Simulation summary

Hole carriers in Y2MgZrO6 (#14) was studied in HSE06 + SOC, where its Seebeck coefficient at 600 K (doping 1e+18 per cm³) equals 755 μV/K, its Seebeck coefficient at 600 K (doping 1e+19 per cm³) equals 557 μV/K, its Seebeck coefficient at 600 K (doping 1e+20 per cm³) equals 361 μV/K and its Seebeck coefficient at 600 K (doping 1e+21 per cm³) equals 178 μV/K.
La2Rh3PdSi4 (#115) was studied in r²SCAN, where its unscreened plasma energy of free electrons equals 3.96 eV, its least unscreened plasma energy over polarisations equals 2.38 eV, its lowest plasmon equals 15.77 eV, its plasmonic quality −ε1/ε2 at 633 nm equals 0.26, its sunlight absorbed by an opaque piece equals 41 % and its daylight through a 10 nm film equals 39 %.
Within PBEsol, CaMg2Pt3 (#123) is found to have a lowest optical phonon at the zone centre (negative if imaginary) of 63.05 cm⁻¹.
Within LDA, KVSe2 (#194) is found to have a volume of 20 Å³/atom.
HfAg4 (#87) was studied in r²SCAN, where its resistivity times mean free path along worst axis equals 30.5 ×10⁻¹⁶ Ω m².
CsBaVSe4 (P21/m) was studied in r2SCAN+rVV10, where its formation energy equals -1.5 eV/atom.
NbNi2Rh (#123) was studied in r²SCAN, where its bulk modulus equals 242 GPa.
Within r²SCAN, RbAuO2 (#63) (at 300 K) is found to have a median free path (heat carriers) of 11 nm, a median speed (heat carriers) of 3.2 km/s and a median lifetime (heat carriers) of 2.7 ps.
PtPdCo2 (Cmmm) was studied in r²SCAN, where its volume equals 13 Å³/atom.
Co5Ni4Pt4 (#87) was studied in r²SCAN, where its states at the Fermi level per eV per atom of its element (Co 3d) equals 0.81, its states at the Fermi level per eV per atom of its element (Ni 3d) equals 1.17 and its states at the Fermi level per eV per atom of its element (Pt 5d) equals 0.41.
KV2IO8 (#12) was studied in r²SCAN, where its calculated band gap equals 1.8 eV.
Within r2SCAN+U, MnNbO4 (#12) is found to have a volume of 13 Å³/atom.
Within r2SCAN+rVV10, L11 silver antimony ditelluride is found to have a nearest neighbours (Ag–Te) of 2.98 Å and a nearest neighbours (Sb–Te) of 3.08 Å.
BaGeAs2 (#15) was studied in r2SCAN+rVV10, where its electron mass (at 2° from the normal to the ab plane) equals 1.8 m_e and its electron mass (across that direction) equals 0.30 m_e.
Within HSE06, CoN (cobalt mononitride) (#225) is found to have a calculated band gap of 0.0 eV.
In2AlP2As (#156) was studied in PBEsol, where its electron effective mass equals 0.07 m_e.